DFT results

When AlNaSi in P4/nmm is calculated with r2SCAN, the density is 2.10 g/cm³, the cohesive energy is 3.26 eV/atom and the states at Fermi level is 0.126 per eV per atom.

When 3R-Lu2CCl2 is calculated with r2SCAN+rVV10, the exfoliation energy is 15.0 meV/Å².

We ran PBE on MgZn3Sn2Si2N8 in C2 (+2.4% uniaxial strain along [100]) and found that its hole mass (harmonic mean over directions) is 1.193 m_e, its energy relative to the unstrained cell is 4.159 meV/atom and its uniaxial stress, positive in tension is 4.567 GPa.

When a 2D form of ordered Sn0.75Ge0.25Se2 in P-3m1 (layer count 2) is calculated with PET-OMat-S+D3(BJ) (machine-learned potential), the cleavage energy is 0.39 J/m2.

When LiI (rock salt, Fm-3m) is measured, the band gap is 6.1 eV (mostly low-temperature values). We ran HSE06 on LiI in P63/mmc and found that its calculated smallest direct gap is 5.291 eV.

When PaRu in Pm-3m is calculated with PBE, the density is 13.78 g/cm³, the energy above competing phases is 251 meV/atom, the cohesive energy is 7.19 eV/atom and the states at Fermi level is 1.69 per eV per atom.

When ordered Hf0.5Ti0.5O in R-3m (at 15 GPa) is calculated with PBE, the density of states within about 0.2 eV of the Fermi level is 0.570 states/eV per atom and the mean Fermi velocity is 4.323 10⁵ m/s.

When RbBr3 in P2/m is calculated with r2SCAN+rVV10, the density is 3.36 g/cm³, the energy above competing phases is 64 meV/atom and the cohesive energy is 2.32 eV/atom.

When InBN2 in P-4m2 (-0.5% (110) biaxial strain) is calculated with GW (G0W0@PBE), the calculated smallest direct gap is 1.621 eV.

We ran r2SCAN on Rh3B in P6322 and found that its density is 10.61 g/cm³, its energy above competing phases is 127 meV/atom, its cohesive energy is 5.73 eV/atom and its states at Fermi level is 1.23 per eV per atom.

When VO2F in Pc is calculated with PBEsol, the formation energy is -2.47 eV/atom.

When antiperovskite Ti3InC in Pm-3m (on the lattice of Ti3AlC) is calculated with PET-OMat-S (machine-learned potential), the lowest optical phonon at the zone centre (negative if imaginary) is 177.2 cm⁻¹.